[r²SCAN+rVV10] Sr2ScGeSe5(001) surface (space group Cmc21), outermost layer a half layer of Sr, subsurface Se and Ge: workfunction = 4.35 eV
[r²SCAN+rVV10] OsReO6, two-dimensional (2D) nanosheet (remark: doubtful): workfunction = 6.03 eV
[r2SCAN] CaGa2As2(10-11) surface (space group P63/mmc), outermost layer a half layer of CaGa2, subsurface Ga: workfunction = 3.99 eV
[r2SCAN] NaGa3Ge(101) surface (space group P4/mmm): workfunction = 3.09 eV
[r2SCAN] SrNi3Ge2(10-10) surface (space group P63/mmc), outermost layer a half layer of SrNi, subsurface NiGe: workfunction = 3.22 eV
[PBEsol] LiNbOsSn(110) surface (space group F-43m), 13.4 Å film: workfunction = 4.17 eV
[r2SCAN] YRu3B2(0001) surface (space group P6/mmm), outermost layer 3 Ru, subsurface YB2: workfunction = 4.29 eV
[HSEsol] Ta2MoPd(110) surface (space group P4/mmm), 9.1 Å film: workfunction = 4.62 eV